compound; space group; case; theory; remark; result
AgGaS2; Pna21; Ga on S's site, site 4a at 0.1 0.14 0.61; r2SCAN with HSE06 band edges; further charges may be stable; emission FWHM at 300 K for hole capture in charge state 0 0.30 eV
intermetallic HfWAl6; P4/mmm, tetragonal; -; r2SCAN meta-GGA; -; maximum ρλ over the transport axes 33.9 ×10⁻¹⁶ Ω m²
double perovskite Sr2ErRuO6; -; -; r2SCAN meta-GGA; -; electron effective mass 0.98 m_0
As1 Cu3 S4; I-42m, tetragonal; +2.4% biaxial strain in the (100) plane; DFT (PBEsol); -; "density of states within about 0.2 eV of the Fermi energy 0.194 states/eV per atom; E(ε) − E(0) 5.717 meV atom⁻¹; average in-plane stress (tensile positive) 2.176 GPa"